PBEsol run on monoclinic S3Sb4Te3 (Cm) finished: unit cell volume (20 atoms) = 556.2 Å³, volume per atom = 27.81 Å³
r2SCAN run on orthorhombic Hf2MgNi6Ti3 (Immm) finished: cell volume (Z = 2) = 344.1 Å³
r²SCAN+SOC run on rhombohedral C4HfTi2W (R3m) finished: unit-cell volume (hexagonal axes) = 257.5 Å³, number of formula units Z = 3
r²SCAN+rVV10 run on triclinic As3GaIn2Te2Zn2 (P1) finished: unit-cell volume (10 atoms) = 269.0 Å³
r2SCAN run on rhombohedral AuKTe (R32) finished: conventional cell volume (hexagonal axes) = 906.1 Å³, number of formula units Z = 9
r2SCAN run on PtAuBi2 (R-3m) finished: volume of the unit cell (hexagonal axes) = 294.2 Å³, number of atoms in the cell = 12, volume per atom = 24.52 Å³
PET-MAD-S 1.6 (machine-learned potential) run on trigonal As2Ga5InSb4 (P3m1) finished: unit-cell volume (Z = 1) = 333.8 Å³
PBEsol run on TiCo2CuAl2 (Amm2) finished: conventional cell volume (12 atoms) = 146.6 Å³, volume per atom = 12.21 Å³
r2SCAN run on tetragonal Mn2N2Zn (I4/mmm) finished: cell volume V = 108.4 Å³, number of atoms in the cell = 10
PBEsol run on Ca3PCl3 (Cmmm) finished: unit-cell volume (Z = 2) = 355.3 Å³, volume per atom = 25.38 Å³
HSEsol run on tetragonal Ag2RaS2 (I4/mmm) finished: volume of the conventional unit cell = 226.2 Å³, number of atoms in the cell = 10, volume per atom = 22.62 Å³
SevenNet-l3i5 (machine-learned potential) run on Al2Te3 (R-3) finished: cell volume V (hexagonal axes) = 819.4 Å³, number of formula units Z = 6